Computed values

| compound | space group | system | theory | r2SCAN+rVV10 work of adhesion Wad with Zn(0001) [J/m^2] | wetting ratio Wad/2γ with Zn(0001) (r²SCAN+rVV10) |
|---|---|---|---|---|---|
| Cr1 V3 | R3̄m | partner: Zn(0001) | r²SCAN+rVV10 | 3.41 | 2.87 |
| α-Zr₅Si₄ | - | - | r²SCAN+rVV10 | 2.18 | 1.83 |